First-principles data

MgBe$_2$TeO$_6$ [C2/c] by r2SCAN -> volume of the conventional unit cell (Z = 4) 405.2 Å³
BaPb2 [P-3m1] by HISS -> volume of the unit cell (3 atoms) 112.9 Å³
KLa$_2$BiO$_6$ [P$\bar{3}$m1] by r2SCAN -> unit cell volume 158.8 Å³, number of atoms in the cell 10, volume per atom 15.88 Å³
KRhBr4 [C2/c] by r²SCAN+rVV10 -> volume of the conventional unit cell 743.8 Å³, number of formula units Z 4
CoGe2 [C2/m] by r2SCAN -> unit-cell volume (Z = 4) 171.2 Å³
Zn$_3$PAs [Cmme] by PBE -> volume of the conventional unit cell 396.9 Å³, number of formula units Z 4, volume per atom 19.85 Å³
RbNa$_2$AuO$_2$ [Pnnm] by r2SCAN -> cell volume 224.5 Å³, number of formula units Z 2
Fr$_2$NiF$_6$ [Fm$\bar{3}$m] by r2SCAN -> cell volume V (36 atoms) 745.1 Å³, volume per atom 20.70 Å³
Ag2PdAl [I4/mmm] by r2SCAN -> unit cell volume (8 atoms) 126.8 Å³
Ti$_2$RhCu$_2$Ge$_2$Si$_2$ [P4/nmm] by r2SCAN -> conventional cell volume 515.9 Å³, number of formula units Z 4
W$_2$SO$_5$ [P4mm] by PET-MAD-S 1.6 (machine-learned potential) -> unit cell volume 144.8 Å³, number of formula units Z 1
NaN$_3$ [C2/m] by PET-OMat-S (machine-learned potential) -> volume of the unit cell (8 atoms) 120.9 Å³